DFT results

Within DFT (PBEsol), In<sub>2</sub>La<sub>3</sub> [No. 71] is found to have an average DOS within approximately ±0.2 eV of the Fermi level of 0.876 states/eV per atom, a Voigt–Reuss–Hill shear modulus of 21.58 GPa, a VRH-averaged elastic modulus E of 56.16 GPa, a Poisson's ratio (Voigt–Reuss–Hill average) of 0.301, a polycrystalline P-wave velocity of 3.282 km s⁻¹ and a shear sound speed (polycrystalline) of 1.751 km s⁻¹.